Computed values

With derived from r2SCAN and from Eliashberg theory (on PBEsol's linear response), we obtain for rock-salt ThN in Fm-3m a thermodynamic critical field at 0 K of 12 mT.
With derived from r2SCAN and from Eliashberg theory (on PBEsol's linear response), we obtain for hexagonal ZrRuAs a thermodynamic critical field at 0 K of 278 mT.
With derived from r2SCAN and from Eliashberg theory (on PBEsol's linear response), we obtain for hexagonal ZrPtAl in P-62m, No. 189 a thermodynamic critical field at 0 K of 27 mT.